{"formula": "film of MgO(100) on hexagonal BN(0001)", "xc": "r2SCAN+rVV10 with HSE06 band edges", "E_v(MgO) - E_v(BN) [eV]": 0.40, "E_c(MgO) - E_c(BN) [eV]": 1.58}
{"formula": "film of BiOF(001) on BaB2Se6(001)", "xc": "r2SCAN+rVV10 with HSE06 band edges", "E_v(BiOF) - E_v(BaB2Se6) [eV]": -2.16}
{"formula": "Pnma MoO3(100) on P63mc InN(10-10)", "xc": "r2SCAN+rVV10 with HSE06 band edges", "E_v(MoO3) - E_v(InN) [eV]": -2.25, "E_c(MoO3) - E_c(InN) [eV]": 0.272}
{"formula": "film of ZrGeO4(001) on Cr2O3(10-11)", "xc": "r2SCAN+rVV10 with HSE06 band edges", "E_v(ZrGeO4) - E_v(Cr2O3) [eV]": -1.55, "E_c(ZrGeO4) - E_c(Cr2O3) [eV]": -0.28}
{"formula": "film of AgInTe2(001) on InGaSb2(001) [zincblende (100)], coincidence cell 4", "xc": "HSE06 hybrid DFT", "remark": "not checked against measurements", "E_v(AgInTe2) - E_v(InGaSb2) [eV]": -0.26, "E_c(AgInTe2) - E_c(InGaSb2) [eV]": 0.43}
{"formula": "film of NdGaO3(100) on Si(110)", "xc": "r2SCAN+rVV10 with HSE06 band edges", "remark": "4f levels left out", "E_v(NdGaO3) - E_v(Si) [eV]": -4.28, "E_c(NdGaO3) - E_c(Si) [eV]": 0.280}
{"formula": "film of Te2SO7(010) on hexagonal CdSe(10-10)", "xc": "r2SCAN+rVV10 with HSE06 band edges", "E_v(Te2SO7) - E_v(CdSe) [eV]": -3.07, "E_c(Te2SO7) - E_c(CdSe) [eV]": 0.30}
{"formula": "film of BaTe(100) on BaSiF6(10-10)", "xc": "r2SCAN+rVV10 with HSE06 band edges", "E_v(BaTe) - E_v(BaSiF6) [eV]": 5.85, "E_c(BaTe) - E_c(BaSiF6) [eV]": -2.42}
{"formula": "film of cubic CdSe(110) on InGaSb2(100) [zincblende (110)]", "xc": "r2SCAN+rVV10 with dielectric-dependent hybrid r2SCAN band edges", "remark": "not checked against measurements", "E_v(CdSe) - E_v(InGaSb2) [eV]": -1.64, "E_c(CdSe) - E_c(InGaSb2) [eV]": 0.07}
{"formula": "film of cubic PbTiO3(110) on BaSnO3(100), coincidence cell 4", "xc": "r2SCAN+rVV10 with HSE06 band edges", "E_v(PbTiO3) - E_v(BaSnO3) [eV]": 0.759, "E_c(PbTiO3) - E_c(BaSnO3) [eV]": 0.882}
{"formula": "F-43m GaN(110) on Fm-3m ZrO2(111)", "xc": "r2SCAN+rVV10 with HSE06 band edges", "E_v(GaN) - E_v(ZrO2) [eV]": 1.48, "E_c(GaN) - E_c(ZrO2) [eV]": -0.51, "measured": "the interface of GaN with ZrO2: valence band offset = 1 eV (GaN's edge is the higher, film, ZrO2 by atomic layer deposition, XPS), conduction band offset = 1.2 eV (ZrO2's edge is the higher, film, ZrO2 by atomic layer deposition, XPS)"}
{"formula": "film of trigonal La2O3(0001) on RbHoS2(0001)", "xc": "r2SCAN+rVV10 with HSE06 band edges", "remark": "4f levels left out", "E_v(La2O3) - E_v(RbHoS2) [eV]": -3.31, "E_c(La2O3) - E_c(RbHoS2) [eV]": -1.20}